compound	space group	theory	result
HgPb3Se3Te	R3m	r2SCAN meta-GGA	unit cell volume (hexagonal axes) 698.4 Å³; number of formula units Z 3
C11b AlCr2	-	PET-OMat-S (machine-learned potential)	conventional cell volume (6 atoms) 77.07 Å³
Ti3Rh2In3	P-62m	DFT (PBEsol)	unit cell volume (Z = 1) 137.7 Å³
SnGa2BaSe6	C2/c	r2SCAN+rVV10	unit cell volume 1146 Å³; number of formula units Z 4